| Compound | Symmetry | Case | Theory | Result |
|---|---|---|---|---|
| Sb4O4BrF3 | P-1 | - | r²SCAN+rVV10 | calculated minimum vertical gap between the valence and conduction bands 3.50 eV |
| Ag(111) on ZrO2(−111) (baddeleyite structure) | - | - | r²SCAN+rVV10 | interface spacing 2.07 Å |
| AuZrHfN | Cmcm | - | r²SCAN | C11 323 GPa; C12 93.9 GPa; C13 116 GPa; C22 309 GPa; C23 145 GPa; C33 352 GPa |
| Mg2Pd3Sn | R-3m | - | r²SCAN | palladium 4d occupation number per atom 9.5; band center ε_4d − E_F of occupied Pd states -3.06 eV; tin 5s occupation number per atom 1.4; band center ε_5s − E_F of occupied Sn states -8.16 eV; tin 5p occupation number per atom 3.2; band center ε_5p − E_F of occupied Sn states -3.58 eV |
| Ca2CoSbO6 | P21/c | - | HSE | calculated E_gap 2.87 eV |
| SrV2P4O14 | P-1 | - | r²SCAN+U and HSE06 | static dielectric constant ε_0 9.1 |
| In2TeO6 | P321 | - | first-order quasi-harmonic phonons in HSE06 (with r²SCAN's k-mesh correction) | mean atomic volume at 300 K from the HSE06 hybrid functional with lattice vibrations included 12.43 Å³/atom; fraction of the positive contribution to thermal expansion canceled by modes with negative Grüneisen parameters at 300 K (HSE06) 0.00 % |
| Pt9Ca2Sr | R-3m | - | r²SCAN | ⟨ε_2^inter⟩ (800–2500 nm) 49 |
| Au3W2P5 | Pmn2_1 | - | r²SCAN+rVV10 | formation energy per atom -0.16 eV atom⁻¹ |
| tetragonal PaAs2(101) on top of monoclinic Lu2SiO5(11-1) | - | - | r²SCAN+rVV10 | minimum interfacial distance 2.15 Å; interfacial dipole energy 1.13 eV |
| Pd3IrY2 | R-3m | - | HSE | volume per atom 18.4 Å³/atom |
| monoclinic dibarium titanate | - | - | r²SCAN | barium 5p occupation number per atom 6.0; occupied Ba 5p band center relative to the valence band maximum -10.38 eV; titanium 3d occupation number per atom 2.2; occupied Ti 3d band center relative to the valence band maximum -1.94 eV; oxygen 2p occupation number per atom 5.1; occupied O 2p band center relative to the valence band maximum -1.32 eV |
| In4La3Mg2 | C2/m | Mg_{In}⁰ (3-fold site), 36-atom cell | HSEsol | density of states within about 0.4 eV of the Fermi energy 0.506 states/eV per atom |
| RuBa2O5 | I4mm | - | r²SCAN | hull distance 106 meV per atom; cohesion energy 5.13 eV atom⁻¹; D_calc 5.43 g/cm3 |
| P42/nmc ZrO2(001) on Cmc21 Si2N2O(110) | - | - | r²SCAN+rVV10 | work of separation per unit area 2.65 J/m^2; minimum interfacial distance 1.66 Å; interfacial dipole energy -0.446 eV |
| Ta6O | C2/m | -2.4% biaxial strain in the (001) plane | SevenNet-0 (machine-learned potential) | lowest zone-centre optic mode frequency (negative when imaginary) 37.56 cm-1 |